First-principles data

MoWS4 (P-6m2) / r2SCAN and r2SCAN+rVV10 (remark: signs depend on the cell's orientation) / Pockels coefficient r22: 0.18 pm/V
Rh4Sc5Si10 (P4/mbm) / r²SCAN / elastic constant C11: 263 GPa / elastic constant C12: 85.6 GPa / elastic constant C13: 83.8 GPa / elastic constant C33: 224 GPa / elastic constant C44: 44.4 GPa / elastic constant C66: 77.2 GPa